Simulation summary

With r²SCAN+U, we obtain for Ca2VF8 (C2/m, No. 12) an effective hole mass parallel to b of 31 m_e.
Calculations on Y3Ir2 (P-3m1, No. 164) with r²SCAN yield an ε″ (interband, 3 eV) of 11 and an ε″ (interband, 5 eV) of 9.4.
With r²SCAN+U+rVV10, we obtain for CsBiMnCl6 (P312, No. 149) an energy above the convex hull of 38 meV per atom, a mass per unit volume of 3.29 g/cm³ and a ΔE_f with SOC of -1.529 eV/atom.
With PET-OMat-S (machine-learned potential), we obtain for Hf3VC2Si2 (P3m1) a volume per atom of 14.5 Å3/atom.
With r²SCAN+U, we obtain for CrSbO5 (C2/c) (at 300 K) a frequency below which phonons contribute 50% of κ_L in 100 nm grains of 76 cm-1 and a frequency below which phonons contribute 90% of κ_L in 100 nm grains of 200 cm-1.
With r²SCAN+rVV10, we obtain for La3SnC (Pm-3m, No. 221) a volume per atom of 28.1 Å3/atom.
Calculations on NaSnBrCl2 (P21/m, No. 11) with r²SCAN+rVV10 yield a volume per atom of 27.8 Å3/atom.
With PBEsol+D3, we obtain for carbon disulphide (CS2) (Cmce, No. 64) (at 2 GPa) a m_e* of 0.77 m_e.